Computed values

ThAu₂In (No. 225) / DFT (r2SCAN) / D(EF) with spin-orbit interaction 0.48 per eV per atom
CrSnTe₃ (No. 11) / r²SCAN+rVV10 / D(EF) with spin-orbit interaction 0.38 per eV per atom
Nb14RuIr (Cmmm) / DFT (r2SCAN) / D(EF) with spin-orbit interaction 0.84 per eV per atom / cohesive energy Ec including the spin-orbit interaction 6.52 eV atom⁻¹
LaVSn3 (P63/mmc) / DFT (r2SCAN) / D(EF) with spin-orbit interaction 0.06 per eV per atom
Sr₂Au₆Ge₃ (No. 189) / DFT (r2SCAN) / D(EF) with spin-orbit interaction 0.42 per eV per atom
HfMoCo₄ (No. 216) / DFT (r2SCAN) / D(EF) with spin-orbit interaction 0.89 per eV per atom
Co2RhIr (I-4m2) / DFT (r2SCAN) / D(EF) with spin-orbit interaction 1.11 per eV per atom / cohesive energy Ec including the spin-orbit interaction 5.17 eV atom⁻¹
Ca₂IrC₂ (No. 164) / DFT (r2SCAN) / D(EF) with spin-orbit interaction 0.43 per eV per atom / cohesive energy Ec including the spin-orbit interaction 5.51 eV atom⁻¹
Sr₃Cu₂IrO₉ (No. 164) / DFT (r2SCAN) / D(EF) with spin-orbit interaction 0.17 per eV per atom
PaIrSi₂ (No. 63) / DFT (r2SCAN) / D(EF) with spin-orbit interaction 0.69 per eV per atom
SrAgAu₂Zn (No. 119) / DFT (r2SCAN) / D(EF) with spin-orbit interaction 0.38 per eV per atom
ScRuSn (No. 129) / DFT (r2SCAN) / D(EF) with spin-orbit interaction 0.62 per eV per atom
La₁₂Al₅Sn (No. 71) / DFT (r2SCAN) / D(EF) with spin-orbit interaction 0.86 per eV per atom
Ca₃PtAu (No. 14) / DFT (r2SCAN) / D(EF) with spin-orbit interaction 0.50 per eV per atom
Ti₂PdSb (No. 123) / DFT (r2SCAN) / D(EF) with spin-orbit interaction 0.38 per eV per atom
RhCu₅Au₆ (No. 71) / DFT (r2SCAN) / D(EF) with spin-orbit interaction 0.40 per eV per atom
Mg₂Ag₄Au₃ (No. 12) / DFT (r2SCAN) / D(EF) with spin-orbit interaction 0.26 per eV per atom
Ag₂CuTe₂S₆ (No. 12) / DFT (r2SCAN) / D(EF) with spin-orbit interaction 0.30 per eV per atom
FePdPt14 (Amm2) / DFT (r2SCAN) / D(EF) with spin-orbit interaction 1.28 per eV per atom
Ag₉In₂Bi (No. 123) / DFT (r2SCAN) / D(EF) with spin-orbit interaction 0.28 per eV per atom
Y6IrSe3S2 (C2/m) / DFT (r2SCAN) / D(EF) with spin-orbit interaction 0.41 per eV per atom
Cs₂Cu₃HgF₁₂ (No. 12) / DFT (r2SCAN) / D(EF) with spin-orbit interaction 0.21 per eV per atom
YTa2Fe3 (P4/mmm) / DFT (r2SCAN) / D(EF) with spin-orbit interaction 0.46 per eV per atom / cohesive energy Ec including the spin-orbit interaction 5.43 eV atom⁻¹
Hf3MnCo8 (R3m) / DFT (r2SCAN) / D(EF) with spin-orbit interaction 0.87 per eV per atom / cohesive energy Ec including the spin-orbit interaction 5.13 eV atom⁻¹